## NiPt₂Mg (Cmmm, #65), +6.75% [010]/[100] shear strain
PBEsol+DMFT results
largest paramagnetic-state d-shell local moment at long times: 0.330 μB
highest instantaneous on-site magnetic moment of the d electrons: 1.052 μB
quasiparticle mass enhancement 1/Z: 1.682

## TaW4Ru (P-3m1)
PBEsol+DMFT results
largest paramagnetic-state d-shell local moment at long times: 0.189 μB
highest instantaneous on-site magnetic moment of the d electrons: 1.544 μB
quasiparticle mass enhancement 1/Z: 1.075

## rock-salt MnO (Fm-3m)
PBEsol+DMFT results
remark: not the ground state
largest paramagnetic-state d-shell local moment at long times: 4.851 μB
highest instantaneous on-site magnetic moment of the d electrons: 4.865 μB

## Au₄VSc (P4/mmm, #123), neutral scandium-site vacancy (v_Sc), 24 atoms/cell
PBEsol+DMFT results
largest paramagnetic-state d-shell local moment at long times: 2.637 μB
highest instantaneous on-site magnetic moment of the d electrons: 3.014 μB

## MnPSe4 (C2/m)
PBEsol+DMFT results
largest paramagnetic-state d-shell local moment at long times: 2.562 μB
highest instantaneous on-site magnetic moment of the d electrons: 2.932 μB

## Ir₉TaV₂ (P4/mmm, #123)
PBEsol+DMFT results
largest paramagnetic-state d-shell local moment at long times: 0.125 μB
highest instantaneous on-site magnetic moment of the d electrons: 1.813 μB
quasiparticle mass enhancement 1/Z: 1.070

## PdCo₂FeN (P4/mmm, #123), +1.12% [110]/[001] shear strain
PBEsol+DMFT results
largest paramagnetic-state d-shell local moment at long times: 2.515 μB
highest instantaneous on-site magnetic moment of the d electrons: 2.761 μB

## PdFe8Pt (Cmmm)
PBEsol+DMFT results
largest paramagnetic-state d-shell local moment at long times: 2.252 μB
highest instantaneous on-site magnetic moment of the d electrons: 2.603 μB